| Crystal | Space group | Case | Theory | Remark | Result | measured |
|---|---|---|---|---|---|---|
| Fe19GaN5 | #83 | - | r²SCAN | - | local magnetic moment on Ga -0.14 μB | - |
| CoO | P42/mmc | - | r²SCAN | - | cell parameter a 2.717 Å; c 5.095 Å; theoretical density 6.614 g/cm^3; nearest-neighbor distance averaged over all atoms 1.862 Å | CoO (Fm-3m): density 6.438 g/cm³ (298 K) |
| monoclinic O2Zr | #14 | Y_Zr-Ca_Zr pair | HSE06 | the host may rearrange around Ca_Zr–Y_Zr(-1) | metastable (1−/2−) double acceptor level above the valence band 2.12 eV; metastable (1−/2−) double acceptor level below the conduction band 3.09 eV | - |
| Ag2GeIn2O6 | #12 | - | r²SCAN | - | mean atomic volume 14.6 Å³/atom | - |
| AgCuIn2S4 | #82 | - | HSE06+SOC | - | S_undoped(900 K) with DOS scattering -682 uV/K | - |
| Mn3O4 | #57 | - | PBEsol+DMFT at 600 K, paramagnetic | - | largest instantaneous local magnetic moment along one axis from DMFT 4.85 μB; DMFT long-time local moment along one axis in the paramagnetic state, maximum over sites 4.83 μB; energy gap from paramagnetic DMFT 2.0 eV | - |
| AgF6Pt | #148 | neutral H_i center, 32-atom supercell | HSEsol | - | density of states N(E) averaged over approximately E_F ± 0.4 eV 0.437 states/eV per atom | - |
| Cu3Rh | #65 | - | PBEsol | - | minimum optical phonon frequency ω_min at the Γ point (imaginary modes negative) 93.15 cm-1; EPC constant λ 0.264; conduction-electron mean free path at 300 K 10.70 nm | - |
| Ga0.5Al0.5Sb/GaSb heterostructure, coherently strained to (001)-oriented GaSb | - | - | HSE06+SOC | - | CBM of GaSb relative to Ga0.5Al0.5Sb -0.378 eV; VBM of Ga0.5Al0.5Sb relative to GaSb -0.217 eV; theoretical band gap of Ga0.5Al0.5Sb 1.18 eV; theoretical band gap of GaSb 0.589 eV | - |
| ordered W0.5Mo0.5 | #11 | - | r²SCAN | - | E_f 0.00 eV/atom | - |
| InScTe3 | #12 | - | r2SCAN, on the structure from HSEsol | - | high-frequency dielectric constant calculated with r2SCAN 10.90 | - |
| MgNbZr2 | #12 | - | r²SCAN | - | Zr quadrupolar coupling magnitude 20.9 MHz; highest Zr NQR frequency 5.99 MHz; electric field gradient (EFG) V_zz at niobium nuclei -5.50 ×10²¹ V/m²; niobium electric field gradient (EFG) asymmetry parameter 0.90; Nb quadrupolar coupling magnitude 42.5 MHz; highest Nb NQR frequency 6.60 MHz | - |
| GaK6P5 | #59 | - | r2SCAN+rVV10 shifted to the HSE06 gap | - | theoretical onset energy in excess of the band gap E_g 0.69 eV; lowest photon energy with direct absorption coefficient α_dir ≥ 10 μm⁻¹ 2.46 eV; α at 589 nm (direct transitions only) 3.0 per μm; photovoltaic efficiency limit of a 0.5 μm film from direct optical transitions 12.0 % | - |
| Cl7FrHg3 | #12 | - | r2SCAN+rVV10 | - | hole effective mass m_h* at 9° from [001] 2.0 m₀; hole mass along the b-axis 2.5 m₀; hole mass 9° off the bc-plane normal 6.1 m₀ | - |
| HgMn3Te4 | #1 | ε_[010] = +1.5%, uniaxial | r²SCAN | - | cell parameter a 4.477 Å; cell length b 7.508 Å; c 7.754 Å; theoretical density 5.580 g/cm^3; nearest-neighbor distance averaged over all atoms 2.747 Å; shortest Hg–X distance (X in the first shell) 2.842 Å | - |
| ThOHCl | R-3m | neutral O vacancy, 32-atom cell | rVV10 | - | theoretical maximum bandgap in the neighbourhood of the Fermi energy 2.681 eV; theoretical HOMO-LUMO energy gap ΔE_HL 0.615 eV | - |
| Pd8AuBi2 | C2/m | - | r²SCAN | - | reflectance (λ = 450 nm) 57 %; reflectance (λ = 550 nm) 59 %; reflectance (λ = 633 nm) 62 %; reflectance (λ = 650 nm) 62 % | - |
| CdGaPS | R3m | Si on Ga's site | HSE06 | - | (1+/0) donor level above the valence band 2.11 eV; (1+/0) donor level below the conduction band 0.02 eV | - |
| tetragonal ScVO4(110)/tetragonal LuVO4(110), lattice match 2 | - | - | r2SCAN+rVV10 | - | interfacial work of separation 2.21 J/m²; minimum distance across the interface d_min 2.14 Å; potential step due to the interface dipole 0.171 eV | - |
| Na(110) on top of SiC(10−10) (4H type) | - | - | r2SCAN+rVV10 with HSE06 band edges | - | electron injection barrier 1.64 eV | - |
| epsilon-InSe | #187 | electron carriers | HSE06+SOC | - | maximum power factor per unit relaxation time (PF/τ) at 300 K 1.4 ×10¹⁰ W/(m K² s); maximum power factor per unit relaxation time (PF/τ) at 600 K 3.8 ×10¹⁰ W/(m K² s) | - |
| CsMnO2 | #61 | - | r2SCAN+U | - | theoretical density 4.80 g/cm^3; energy relative to competing phases 119 meV per atom; total DOS at the Fermi energy 0.27 per eV per atom | - |
| HLaO2 | #11 | - | r²SCAN | - | electron DOS mass m_de 0.58 m₀; conduction band effective density of states N_c at 300 K 1.1e+19 cm^-3; splitting between the lowest and second-lowest conduction bands 0.50 eV; m_h 3.2 m₀; m*_DOS,h 3.2 m₀; hole effective density of states (Nv) at 300 K 1.5e+20 cm^-3 | - |
| Zr2TeSe3 | C2/m | - | r2SCAN+rVV10 | - | exfoliation energy 18.3 meV/Å^2; exfoliation energy per atom 78 meV per atom; ionization potential of the 2D sheet 5.32 eV | - |
| AgNiS4Sn | #74 | - | r²SCAN | - | J_s 0.084 T; spin polarization at E_F 100 % | - |
| MnCrTeO6 | C2/c | - | r2SCAN+U | - | J_s 0.85 T | - |
| CeN4Tb2Y | #10 | - | HSE06 | 4f moments left out | max. abs. magnetic moment per Ce atom (within atomic spheres) 0.10 μB | - |
| Al5W2 | #127 | - | r²SCAN | - | L* (CIELAB colour) 78; CIELAB red-green coordinate a* 0.00; b* coordinate in CIELAB colour space 6; C*_ab 6 | - |
| Cu2HgSe2SnTe2 | #42 | - | r2SCAN+rVV10 | - | product of resistivity and electron mean free path along the least favourable axis 547 ×10⁻¹⁶ Ω m² | - |
| Ag2EuZn2 | #139 | in the unit cell of CaAg2Zn2 | LDA | - | magnetic moment 1.40 μ_B/atom | - |
| ZnHfN2 | P3m1 | temperature: 600, carriers: electrons, doping: 19 | r2SCAN's bands with HSE06's correction to the gap (with spin-orbit coupling) | - | theoretical band gap with SOC 3.31 eV | - |
| rhombohedral Bi2GeTe4(0001) covered by cubic Bi2Ir2O7(111) | - | - | r2SCAN+rVV10 with HSE06 band edges | this method failed a lab check: a barrier's change between two metals on one substrate | hole injection barrier 0.959 eV | - |